Task: estimate the r²SCAN with HSE06 band edges result for N on O's site in spinel ZnIn2O4 (Fd-3m) (in the growth that favours it most).
Answer: formation energy with Fermi level in mid gap 2.84 eV